Calculated properties

## hexagonal Ti₆Al₂As (space group P-62m)
DFT (PBEsol) results
lowest optical phonon at the zone centre (negative if imaginary): 133.7 cm⁻¹
resistivity from phonons at 300 K (in the basal plane): 133.1 μΩ cm
resistivity from phonons at 300 K (along c): 16.66 μΩ cm
electron-phonon coupling constant λ: 0.252
electrons' mean free path at 300 K: 4.369 nm

## alpha-Dy₂S₃, at 600 K
r2SCAN meta-GGA results
lattice thermal conductivity (a): 1.5 W/(m K)
lattice thermal conductivity (b): 2.2 W/(m K)
lattice thermal conductivity (c): 1.5 W/(m K)